Simulation summary

DFT-PBEsol run on Hf2C (No. 162), in the Nb2C lattice finished: lowest optical phonon frequency at Γ (imaginary shown as negative) = 65.32 cm-1
r2SCAN with spin–orbit coupling run on ErWC2 (No. 62) (remark: The undoped crystal's own electrons and holes change the coefficient by 10 μV/K or more up to 10²¹ per cm³ at 300 K, up to 10²¹ at 600 K and up to 10²¹ at 900 K, and the second set's often at heavier doping and lower temperature too. Those values, of which some even have their sign reversed, hang on the overlap, and on giving electrons and holes the same relaxation time. r2SCAN can close a real gap) finished: undoped electrical conductivity over relaxation time at 300 K = 200 ×10¹⁸ per Ω m s, undoped electrical conductivity over relaxation time at 600 K = 200 ×10¹⁸ per Ω m s, undoped electrical conductivity over relaxation time at 900 K = 200 ×10¹⁸ per Ω m s
DFT-PBEsol run on Mg4HgZnO6 (No. 164) (remark: doubtful) finished: static dielectric constant κ = 22.6
DFT-r2SCAN run on ordered Rb0.5Li0.5Cl (No. 63) finished: calculated bandgap energy = 5.91 eV
HISS run on CsCdAuS2 (No. 67), r2SCAN+rVV10 optimized structure finished: calculated direct gap Eg^dir = 3.60 eV
DFT-r2SCAN run on Ti2Co3Ni3 (No. 47) finished: bare plasma frequency ωpl = 3.33 eV, root-mean-square Fermi velocity = 3.93 ×10⁵ m/s, ρ0λ product = 20.8 ×10⁻¹⁶ Ω m², minimum plasma energy ħω_p = 3.18 eV, maximum plasma frequency = 3.41 eV, electrical resistivity times electron mean free path (ρ·λ) for transport along the best axis = 19.3 ×10⁻¹⁶ Ω m²
r2SCAN+rVV10 and r2SCAN run on CaY2Se4 (No. 74) finished: dimensionless Fröhlich coupling strength for electrons = 1.38, binding energy of the electron polaron = 42 meV, electron polaron effective mass = 0.54 mₑ, hole Fröhlich coupling constant = 1.94, hole polaron stabilization energy = 60 meV, polaron-renormalized hole effective mass = 1.3 mₑ
r2SCAN+rVV10 run on LaSnTe (No. 129) finished: average Bader volume per La atom = 23.1 Å³, average Bader volume per Sn atom = 32.5 Å³, average Bader volume per Te atom = 38.7 Å³
DFT-r2SCAN run on Ta2NiAs (P21/m) finished: elastic stiffness C46 = -22.9 GPa
UppASD on a fit to orders in HSE06 run on neodymium orthoferrite (NdFeO3) finished: Néel point adopted for the spin-dynamics calculation = 744 K, highest magnon frequency at 300 K = 16.9 THz, highest-energy magnon linewidth at 300 K = 1.2 THz
DFT-r2SCAN run on stannite copper cadmium germanium selenide (No. 121), point defect V_Cd×, Cd-rich regime finished: formation energy E_f = 1.52 eV
r2SCAN+rVV10 run on Sr2ZnP2 (No. 72) finished: bulk modulus K = 56 GPa
DFT-HSE06 run on zircon-type europium(III) vanadate finished: calculated direct gap Eg^dir = 3.43 eV
GAM run on CaS3 (calcium trisulfide) (No. 41), biaxially strained by -0.75% in the (001) plane finished: total energy per atom referenced to zero strain = 0.469 meV per atom, average in-plane normal stress (+ tensile, − compressive) = -0.369 GPa
r2SCAN+rVV10 run on Tl2CaNb2O7 (C2/m) finished: Tl 6s electron count per atom (filled states) = 1.8, occupied Tl 6s band center relative to the valence band maximum = -3.39 eV, Tl 6p electron count per atom (filled states) = 0.6, occupied Tl 6p band center relative to the valence band maximum = -3.52 eV, Nb 4d electron count per atom (filled states) = 2.5, occupied Nb 4d band center relative to the valence band maximum = -4.42 eV
r2SCAN+U run on Cs4CdNi3F12 (No. 166) finished: B/G = 2.18, vl = 4.09 km/s, shear-wave speed cs = 2.18 km/s, vm = 2.43 km/s, Debye temperature = 284 K, minimum lattice contribution to the thermal conductivity = 0.72 W/(m·K)